DFT results

## SSr2Te (P4/mmm, #123)
r2SCAN+rVV10 results
average volume per atom: 32.4 Å³/atom

## Tl5VO5 (P1), no spin
r2SCAN+rVV10 results
average volume per atom: 20.0 Å³/atom